DFT results

According to r²SCAN, Sc4Ti9C11 (space group #12) has a volume of the conventional unit cell (48 atoms) of 565.9 Å³ and a volume per atom of 11.79 Å³.
According to PBE, Mg2ZnO3 (space group #12) has a conventional cell volume of 234.9 Å³, a number of atoms in the cell of 24 and a volume per atom of 9.786 Å³.